With r2SCAN+rVV10, we obtain for orthorhombic Sn5Rh3La2 (Ibam) (remark: the magnetic order is undecided) a magnetic moment of 0.00 μB per formula unit.

With r2SCAN+rVV10, we obtain for chalcopyrite-type zinc germanium phosphide a net magnetic moment of 0.00 μB per formula unit.

Calculations on chalcopyrite magnesium germanium phosphide with DFT-HSE06 yield a magnetic moment per formula unit of 0.00 μB.

With DFT-r2SCAN, we obtain for rhombohedral Bi2NaTe4 (R-3m) a net moment of 0.00 μB per formula unit.

With DFT-r2SCAN, we obtain for monoclinic Cs2NpO10S2 (P2_1/c) a total magnetic moment of 1.00 μB per formula unit.

Calculations on orthorhombic RhNi6Fe5 (Cmmm) with DFT-r2SCAN yield a magnetic moment of 19.82 μB per formula unit.

With DFT-r2SCAN, we obtain for NaReN2 (P-6m2) a net magnetic moment of 0.00 μB per formula unit.

Calculations on rhombohedral SnV2O6 (R3m) with DFT-r2SCAN yield a net magnetic moment of 0.00 μB per formula unit.

With DFT-r2SCAN, we obtain for WTi3O8 (C2/m) (remark: other calculations of this phase find no net moment) a total spin moment per formula unit of 1.98 μB.

Calculations on KSrRhH6 (F-43m) with r2SCAN+rVV10 yield a net magnetic moment of 0.00 μB/formula unit.

With DFT-r2SCAN, we obtain for trigonal Sn2MgY3 (P312) a magnetic moment of 1.14 μB/formula unit.

With DFT-r2SCAN, we obtain for cubic MgMnIn2F6 (Fm-3m) (remark: another spin order may be lower) a net moment per formula unit of 5.0 μB.

With DFT-r2SCAN, we obtain for trigonal GaNi3Si5 (P3m1) a magnetic moment per formula unit of 0.00 μB.

Calculations on monoclinic Hg3H5F5O3 (P2_1) with r2SCAN+rVV10 yield a net magnetic moment of 0.00 μB per formula unit.

Calculations on hexagonal AlNb4GeC2 (P-6m2) with DFT-r2SCAN yield a total magnetic moment of 0.00 μB/formula unit.

With r2SCAN+U, we obtain for cubic ZnCr2O4 (zinc chromite) (Fd-3m) a net magnetic moment of 0.00 μB/formula unit.

Calculations on monoclinic Ti3Cu2O8 (C2/m) with DFT-PBEsol (remark: other calculations of this phase find no net moment) yield a total spin moment of 1.95 μB per formula unit.

Calculations on tetragonal VSiO4 (I4_1md) with DFT-r2SCAN yield a net magnetic moment of 1.00 μB per formula unit.

Calculations on orthorhombic Hf2NaN3 (Cmcm) with DFT-r2SCAN yield a total magnetic moment of 0.00 μB per formula unit.

With DFT-r2SCAN, we obtain for Eu2PBr (R-3m) a total spin moment of 13.97 μB per formula unit.

Calculations on Zr2RuSb2 (R3m) with DFT-r2SCAN yield a net moment of 0.00 μB per formula unit.

Calculations on orthorhombic PtU (Cmcm) with DFT-PBEsol (remark: doubtful: this method may have relaxed the cell to another structure than the given one; other calculations of this phase find no net moment) yield a total magnetic moment of 0.92 μB/formula unit.

With DFT-r2SCAN, we obtain for cubic BaTe2 (barium ditelluride) (Pa-3) a magnetic moment of 0.00 μB/formula unit.

Calculations on tetragonal Al4MoW3 (P4mm) with DFT-PBE yield a total magnetic moment of 0.00 μB/formula unit.